Within PBE, La3Ir4Si3 in No. 63 is found to have a total spin moment of 0.00 μB/formula unit. Au2HfAl in Fm-3m was studied in r2SCAN+rVV10, where its total spin moment equals 0.00 μB/formula unit. Within PBEsol, Ti2WCo in Cmmm is found to have a total spin moment of 0.00 μB/formula unit. Ga2SnTe in I-42d was studied in r2SCANh, where its total spin moment equals 0.00 μB/formula unit.